| Compound | Space group | Functional | Energy relative to the Pm-3m phase [meV per atom] |
|---|---|---|---|
| lanthanum monoantimonide | P4/mmm | SCAN+rVV10 | -49.04 |